First-principles data

Si5B10C85 glass (3.046 g/cc) by r²SCAN+rVV10 (remark: a learned potential made the glass) => Cahill-Watson-Pohl minimum thermal conductivity at T = 300 K 1.9 W/mK, Cahill–Pohl κ_min(T → ∞) 4.9 W/mK, P-wave velocity VP 14.4 km/s, transverse sound speed cT 8.88 km/s